First-principles data

We ran r²SCAN+rVV10 on the (0001) surface of Li2MgSn2Se4 [R3m] and found that its surface formation energy is 0.35 J m⁻².